We ran r2SCAN on La3IrZn3 (C2/m) and found that its states at the Fermi level is 0.82 per eV per atom. When Sc2Sn (P63/mmc) is calculated with SevenNet-l3i5 (machine-learned potential) (remark: without LO-TO splitting), the highest zone-center phonon frequency is 202 cm⁻¹.